Calculated properties

crystal; symmetry; system; theory; result
strontium zinc oxide (SrZnO2); Pnma; zinc 2p3/2 core state; HSE06; binding energy below the valence band edge 1016.64 eV
orthorhombic bismuth tantalate; -; oxygen 1s core state, reference: IrO2, in space group 136; r2SCAN; "binding energy below the valence band edge 528.02 eV; core-electron binding energy shift (ΔCEBE) -1.98 eV; initial-state contribution to the binding energy shift -3.20 eV; core-hole screening contribution to the binding energy shift 1.22 eV"